| Compound | Space group | Theory | Remark | net magnetization [μ_B/atom] |
|---|---|---|---|---|
| rhombohedral Ni2SeS | R3m | r2SCAN+rVV10 | - | 0.0 |
| triclinic Li4As2O7 | P-1 | r²SCAN | - | 0.0 |
| cubic MnCs2Cl6 | Fm-3m | r2SCAN+U+rVV10 | - | 0.0 |
| orthorhombic TiOCl | Pmmn | r2SCAN+D3 | in its own antiferromagnetic order | 0.0 |